Ni5Ta [F-43m, no. 216] by DFT (PBEsol) -> cell volume (Z = 4) 274.8 Å³, volume per atom 11.45 Å³
Bi3Hf2Lu3 [P63/mcm, no. 193] by r2SCAN meta-GGA -> unit cell volume 401.4 Å³, number of atoms in the cell 16, volume per atom 25.09 Å³
Ga12Ru3Fe [Amm2, no. 38] by PET-OMat-S+D3(BJ) (machine-learned potential) -> cell volume V (Z = 2) 546.8 Å³
Cr5P4O16 [P-1, no. 2] by HSE06 hybrid DFT -> unit cell volume (Z = 1) 300.5 Å³, volume per atom 12.02 Å³
ScO(NO3) [I4] by r2SCAN+rVV10 -> unit cell volume (Z = 8) 574.1 Å³
IrAu3OF4 [P-1, no. 2] by r2SCAN meta-GGA -> volume of the unit cell (36 atoms) 558.4 Å³
RhRuLaSi2 [I-4m2, no. 119] by r2SCAN+rVV10 -> unit cell volume (Z = 2) 175.6 Å³, volume per atom 17.56 Å³
MoZrGe2Si2 [C2/m, no. 12] by DFT (PBEsol) -> cell volume V 187.1 Å³, number of atoms in the cell 12
ordered Sn0.75Ge0.25Se [R3m, no. 160] by PET-OMat-S (machine-learned potential) -> conventional cell volume (hexagonal axes) 658.4 Å³, number of atoms in the cell 24, volume per atom 27.43 Å³
TiWCo4 [F-43m] by PET-OMat-S (machine-learned potential) -> unit cell volume 289.5 Å³, number of formula units Z 4
Bi2In2AuAg [F222, no. 22] by HSE06 hybrid DFT (remark: doubtful: it relaxed to a cell whose proportions differ from the given one's by over 8%) -> volume of the unit cell (24 atoms) 601.2 Å³
Ag3Ni4Co5 [Cm, no. 8] by EAM (force field) -> unit cell volume (24 atoms) 307.6 Å³
GaIn2Hf [I-4m2, no. 119] by r2SCAN+SOC -> volume of the conventional unit cell 163.0 Å³, number of formula units Z 2
Cu3Zn2Ca [Cmmm, no. 65] by SevenNet-0 (machine-learned potential) -> unit cell volume 193.7 Å³, number of formula units Z 2
NaGa5S8 [P-4] by r2SCAN+rVV10 -> unit-cell volume 302.0 Å³, number of atoms in the cell 14, volume per atom 21.57 Å³
ordered RuAl0.75In2.25 [P1, no. 1] by r2SCAN meta-GGA -> cell volume V (16 atoms) 336.3 Å³